ordered MgTe<sub>0.5</sub>Se<sub>0.5</sub> (Cm) by r2SCAN+rVV10 → energy above hull 26 meV/atom, cohesive energy 3.43 eV/atom, density 3.59 g/cm³, formation energy with spin-orbit coupling -1.220 eV/atom
Na<sub>4</sub>PtSc<sub>3</sub>O<sub>8</sub> (C2/m) by r2SCAN shifted to the HSE06 gap → refractive index at 589 nm (nearly perpendicular to the ab plane) 1.93, refractive index at 589 nm (along b) 2.12, refractive index at 589 nm (at 5° from a) 2.23
YCuSnS3 (P21/m) by r²SCAN → Frohlich binding (hole) 47 meV, Frohlich binding (electron) 50 meV
MgZn<sub>2</sub>O<sub>3</sub> (I-4m2), biaxially strained by -1% in the (110) plane by r²SCAN → volume 11.8 Å³/atom
cubic SiGe(110)/trirutile Bi<sub>2</sub>MgO<sub>6</sub>(110) heterostructure by r2SCAN+rVV10 with HSE06 band edges → valence offset (film less substrate) 1.90 eV, conduction offset (film less substrate) 1.84 eV
Cu6As4S9 (P1) by r²SCAN → elastic constant (C44) 32.2 GPa, elastic constant (C55) 26.0 GPa, elastic constant (C66) 26.7 GPa, elastic constant (C14) -0.3 GPa, elastic constant (C15) -0.6 GPa, elastic constant (C16) 0.0 GPa
LaNiO<sub>3</sub> (R-3c) by r2SCAN+U → density 7.17 g/cm³; vs observed: density 7.219 g/cm³ (rhombohedral)
AgCuAsO4 (I-4), +4.5% shear strain between [100] and [001] by r2SCAN-L → largest spin moment on one atom 0.599 μB
Sc<sub>5</sub>Zn<sub>3</sub> (P4/mmm) by r²SCAN → electrons per atom (filled shells, Sc 3d) 2.0, band centre from the Fermi level (filled shells, Sc 3d) -1.19 eV, electrons per atom (filled shells, Zn 3d) 9.9, band centre from the Fermi level (filled shells, Zn 3d) -7.18 eV
YCuSe<sub>2</sub> (C2/m) by r²SCAN → volume 23.2 Å³/atom
MgCrRh<sub>4</sub>Ga<sub>2</sub> (P4/mmm) by r²SCAN → bulk modulus 190 GPa
MgFe<sub>2</sub>(PO<sub>4</sub>)<sub>2</sub> (P1) by r2SCAN+U → energy above hull 37 meV/atom, density 3.64 g/cm³
Ni<sub>2</sub>Pd<sub>3</sub>Cu (P4mm) by r²SCAN → volume 13.0 Å³/atom
iridium(III) sulfide (Ir<sub>2</sub>S<sub>3</sub>) (Pbcn) by optB88-vdW → energy of formation -0.44 eV/atom; vs observed: formation enthalpy -234 kJ/mol
orthorhombic ScAlN<sub>2</sub>(010) [wurtzite (10-10)] with an orthorhombic TiSi(210) overlayer by r2SCAN+rVV10 → shortest distance across 1.84 Å, interface dipole 2.23 eV
AgTe<sub>3</sub> (Im-3m) by r2SCAN+rVV10 → states at the Fermi level 0.61 per eV per atom